Crystal, Space group, Case, Theory, Atomic volume [A^3/atom]
Ru3Al2Si, "Cmmm, No. 65", +3% (100) biaxial strain, PBEsol, 13.4
LaHfAuAs3, "P2_1/m, No. 11", -, r²SCAN, 23.0